DFT results

MACE-MPA-0 (machine-learned potential) gives cubic Cu1 Mg1 Ni1 Sc1 (F$\bar{4}$3m) a lowest Γ-point phonon frequency excluding acoustic modes (imaginary reported as negative) of 95.74 cm-1.

r2SCAN gives Mn3PtSb2 (P-4m2) a max. atomic moment of 4.07 μB, a magnetisation μ$_{0M}$ of 0.50 T, a Fermi-level spin polarization magnitude of 67 % and an E(lowest non-FM order) − E(FM) of -334 meV per magnetic atom.

r²SCAN+rVV10 with HSE06 band edges predicts that I replacing Te in orthorhombic K1 Na1 Te1 (Pnma) (in the growth environment that most promotes this defect) (remark: further charges may be stable) has an E$_{form}$ at the VBM (q = +1) of -1.77 eV and an E$_{form}$ at the VBM (q = 0) of 1.06 eV.

HSE06 predicts that orthorhombic Ca3 O1 Si1 (Imma) ((001) in-plane biaxial strain of -2%) (remark: without LO-TO splitting) has a highest phonon wavenumber at q = 0 (without LO–TO splitting) of 421 cm-1.

r²SCAN+rVV10 gives rhombohedral Bi2 Ca3 Te6 (R$\bar{3}$m) (temp. 300 K) a κ$_{L}$ of 2.0 W/mK, an isotope-pure lattice thermal conductivity (LTC) of 2.0 W/mK, a polycrystalline lattice thermal conductivity (100 nm grain size) of 1.5 W/mK, a lattice thermal diffusivity of 1.6 mm²/s, a volumetric heat capacity at constant volume of 1.21 MJ/(m³ K) and a heat-capacity-weighted phonon–phonon linewidth in per cent of frequency of 1.5.

r2SCAN gives tetragonal Au3 In1 Pd4 (I4/mmm) a volume-normalised absorption cross-section of a small spherical particle in water over 400–700 nm of 21 μm²/μm³ and a volume-normalised absorption cross-section of a small spherical particle in water over 700–1350 nm of 4.7 μm²/μm³.

r2SCAN gives orthorhombic Ta3 W1 (Cmcm) a cell volume per atom of 17.4 Å³/atom.

r2SCAN gives monoclinic disodium hydrogen phosphate (P2$_{1}$/c) a C$_{11}$ of 63.7 GPa, a C$_{12}$ of 40.1 GPa, a C$_{13}$ of 27.8 GPa, a C$_{22}$ of 95.4 GPa, a C$_{23}$ of 34.0 GPa and a C$_{33}$ of 92.2 GPa.

HSE06 gives rhombohedral Br12 Cr1 Cs4 Sn1 (R$\bar{3}$m) a magnetic moment of 0.11 μB per atom.

r2SCAN predicts that the (0001) surface plane of hexagonal Co6 Ge6 Hf1 (P6/mmm) (top layer 2 Ge, then Ge) has a workfunction of 5.02 eV.

r²SCAN+U predicts that the (110) surface plane of orthorhombic Cr1 Fe1 Mg1 O4 (Imma) (top layer half a layer of Mg, then 2 O, from the bulk band edges) has a surface ionisation energy of 5.10 eV.

r2SCAN predicts that Y2HfN3 (I4/mmm) has a V$_{zz}$ at the Y nucleus of 3.83 ×10²¹ V/m², an asymmetry parameter η of the Y EFG tensor of 0.00, a V$_{zz}$ at the Hf nucleus of -28.1 ×10²¹ V/m², an asymmetry parameter η of the Hf EFG tensor of 0.00, a size of the Hf NMR quadrupolar coupling C$_{Q}$ of 2290 MHz and a highest-frequency Hf NQR line of 491 MHz.